First-principles data

Within r2SCAN, YbCuGa3 (space group C2/m) is found to have a states at Fermi level with spin-orbit coupling of 0.82 per eV per atom.
PtCu2Au8 (space group C2/m) was studied in r2SCAN, where its states at Fermi level with spin-orbit coupling equals 0.32 per eV per atom.
Within r²SCAN+rVV10, CsLiCrTe3 (space group P2_1/m, no. 11) is found to have a states at Fermi level with spin-orbit coupling of 0.26 per eV per atom.
Within r2SCAN, Au4SnGe (space group P-1) is found to have a states at Fermi level with spin-orbit coupling of 0.31 per eV per atom.
Pt2AuZn4 (space group Cmmm, no. 65) was studied in r2SCAN, where its states at Fermi level with spin-orbit coupling equals 0.25 per eV per atom.
La3SnS6 (space group Cmc2_1, no. 36) was studied in r²SCAN+rVV10, where its states at Fermi level with spin-orbit coupling equals 0.12 per eV per atom.
HfZrCu2Sn4 (space group P4mm, no. 99) was studied in r2SCAN, where its states at Fermi level with spin-orbit coupling equals 0.48 per eV per atom.
Within r2SCAN, Au8In2Bi (space group P-1, no. 2) is found to have a states at Fermi level with spin-orbit coupling of 0.30 per eV per atom.
Ag2Te2S (space group C2/m) was studied in r²SCAN+rVV10, where its states at Fermi level with spin-orbit coupling equals 0.39 per eV per atom.
Hf2NbC3 (space group Pnma, no. 62) was studied in r2SCAN, where its states at Fermi level with spin-orbit coupling equals 0.24 per eV per atom and its cohesive energy with spin-orbit coupling equals 7.82 eV/atom.
Ta2RuPt (space group I4/mmm, no. 139) was studied in r2SCAN, where its states at Fermi level with spin-orbit coupling equals 0.62 per eV per atom and its cohesive energy with spin-orbit coupling equals 7.09 eV/atom.
Mg3Ru2PtSn3 (space group P-62m, no. 189) was studied in r2SCAN, where its states at Fermi level with spin-orbit coupling equals 0.42 per eV per atom.
Within r2SCAN, ScWMo (space group Imma) is found to have a states at Fermi level with spin-orbit coupling of 1.04 per eV per atom.
Within r2SCAN, Pd4Pt3Ga (space group C2/m, no. 12) is found to have a states at Fermi level with spin-orbit coupling of 1.09 per eV per atom.
Within r2SCAN, Er2Re3Si5 (space group P4/mnc, no. 128) is found to have a states at Fermi level with spin-orbit coupling of 0.36 per eV per atom.
Within r²SCAN+U, Ba3NiSn2O9 (space group P-3m1, no. 164) is found to have a states at Fermi level with spin-orbit coupling of 0.34 per eV per atom.
Y2HfFe9 (space group R-3m, no. 166) was studied in r2SCAN, where its states at Fermi level with spin-orbit coupling equals 0.60 per eV per atom and its cohesive energy with spin-orbit coupling equals 4.62 eV/atom.
Within r2SCAN, Li3Pt2Si (space group I4_1/amd, no. 141) is found to have a states at Fermi level with spin-orbit coupling of 0.27 per eV per atom and a cohesive energy with spin-orbit coupling of 4.00 eV/atom.
CaIr4B4 (space group P42/nmc) was studied in r2SCAN, where its states at Fermi level with spin-orbit coupling equals 0.36 per eV per atom and its cohesive energy with spin-orbit coupling equals 6.26 eV/atom.
Within r2SCAN, full-Heusler Fe2TiSb is found to have a states at Fermi level with spin-orbit coupling of 0.29 per eV per atom.
Within r2SCAN, Ti4RhIr2 (space group R-3m, no. 166) is found to have a states at Fermi level with spin-orbit coupling of 0.56 per eV per atom and a cohesive energy with spin-orbit coupling of 6.04 eV/atom.
Within r2SCAN, Y3Pt2Sn3 (space group P-62m, no. 189) is found to have a states at Fermi level with spin-orbit coupling of 0.42 per eV per atom.
MgFeRhIr (space group F-43m, no. 216) was studied in r2SCAN, where its states at Fermi level with spin-orbit coupling equals 0.36 per eV per atom and its cohesive energy with spin-orbit coupling equals 4.82 eV/atom.
Within r2SCAN, W2Cr (space group I4/mmm, no. 139) is found to have a states at Fermi level with spin-orbit coupling of 0.45 per eV per atom and a cohesive energy with spin-orbit coupling of 6.08 eV/atom.